First-principles data

r2SCAN+rVV10 gives La5AgTe8 (space group I-4, No. 82) a d_NN(Ag–Te) of 3.09 Å and a d_NN(La–Te) of 3.20 Å.